beta-Ga2O3 (#12), Ni in an interstitial position (Ni_{i})
functional: r2SCAN with HSE06 band edges
remark: further charges may be stable
number of singly occupied orbitals in the +4 charge state: 0.00
number of singly occupied orbitals in the +3 charge state: 3
number of singly occupied orbitals in the +1 charge state: 1
number of singly occupied orbitals in the 0 charge state: 0.00

defect chalcopyrite Al2ZnSe4, interstitial Se (Se_{i})
functional: r2SCAN with HSE06 band edges
number of singly occupied orbitals in the +2 charge state: 0.00
number of singly occupied orbitals in the +1 charge state: 1
number of singly occupied orbitals in the 0 charge state: 0.00
number of singly occupied orbitals in the -2 charge state: 0.00

In2Si2O7 (#12), Al at the Si position (Al_{Si})
functional: r2SCAN with HSE06 band edges
remark: further charges may be stable
number of singly occupied orbitals in the 0 charge state: 1
number of singly occupied orbitals in the -1 charge state: 0.00

BaLa2ZnO5 (I4/mcm), Ba vacancy
functional: r2SCAN with HSE06 band edges
remark: further charges may be stable
number of singly occupied orbitals in the +2 charge state: 0.00
number of singly occupied orbitals in the -1 charge state: 1
number of singly occupied orbitals in the -2 charge state: 0.00